Calculated properties

Task: estimate the DFT-LDA result for hexagonal In₂Cu₃Ge (space group P6/mmm, no. 191).
Answer: conventional cell volume 100.2 Å³, number of formula units Z 1 and volume per atom 16.70 Å³

Q: What does r2SCAN+rVV10 give for orthorhombic Bi₂S₂AtI (space group Pmm2, no. 25)?
A: The unit-cell volume is 215.9 Å³ and the number of atoms in the cell is 6.

Q: What does r2SCAN meta-GGA give for cubic Ni₃MgC (space group Pm3̄m, no. 221)?
A: The cell volume V (5 atoms) is 54.15 Å³.

Task: estimate the r2SCAN meta-GGA result for Ta3Mo5 (space group Immm).
Answer: volume of the unit cell (16 atoms) 262.2 Å³ and volume per atom 16.39 Å³

Q: What does r2SCAN meta-GGA give for orthorhombic PtPd₅Sr₄P₆ (space group Immm, no. 71)?
A: The cell volume V is 609.9 Å³, the number of atoms in the cell is 32 and the volume per atom is 19.06 Å³.

Task: estimate the CHGNet 0.3.0 (machine-learned potential) result for rutile TiO₂ (space group P4₂/mnm, no. 136).
Answer: volume of the conventional unit cell (6 atoms) 64.16 Å³

Task: estimate the r2SCAN+rVV10 result for trigonal Bi₂Au₆Ca (space group P3m1, no. 156).
Answer: unit-cell volume 378.5 Å³ and number of formula units Z 2

Task: estimate the r2SCAN meta-GGA result for monoclinic SnCaK₂O₄ (space group C2/m, no. 12).
Answer: cell volume (16 atoms) 237.6 Å³

Q: What does r2SCAN meta-GGA give for monoclinic Ag₃Pd₆Sb (space group C2/m, no. 12)?
A: The cell volume V is 320.8 Å³ and the number of formula units Z is 2.

Q: What does DFT (PBEsol) give for tetragonal USTe (space group P4/nmm, no. 129)?
A: The unit cell volume (6 atoms) is 140.6 Å³.

Q: What does r2SCAN+rVV10 give for rhombohedral YCeSe₂ (space group R3̄m, no. 166)?
A: The conventional cell volume (hexagonal axes, 12 atoms) is 303.1 Å³.

Q: What does DFT-LDA give for MoP (space group P63/mmc)?
A: The volume of the unit cell is 55.70 Å³ and the number of formula units Z is 2.